Within r2SCAN, interstitial oxygen segregated at the ScSi(010)/Si(001) interface (sheet concentration of 1.69×10¹⁴ atoms/cm²) (remark: the Fermi level reaches a band edge; an idealized interface; this method failed its lab check) is found to have a shift of the electron barrier (doped less clean) of 0.02 eV.
Within r2SCAN, oxygen in an interstitial site at the interface of a CoSi₂(111) film on Si(111) with type-B orientation (sheet concentration of 0.65×10¹⁴ atoms/cm²) (remark: an idealized interface; this method failed its lab check) is found to have a shift of the electron barrier (doped less clean) of 0.00 eV.
Within r2SCAN, substitutional Se on the Ge/Si site at the Ti₅Si₃(0001)/Si₀.₅Ge₀.₅(111) interface (sheet concentration of 1.88×10¹⁴ atoms/cm²) (remark: another sort of site lies lower; a lone dopant may differ; an idealized interface; this method failed its lab check) is found to have a shift of the electron barrier (doped less clean) of -0.02 eV.
Within HSE06, Sb_N at the Pd(001)/GaN(0001) interface (sheet concentration of 1.42×10¹⁴ atoms/cm²) (remark: a coarse k-mesh; a lone dopant may differ; an idealized interface; the same calculation in r2SCAN failed its lab check on Si and Ge) is found to have a shift of the electron barrier (doped less clean) of -0.38 eV.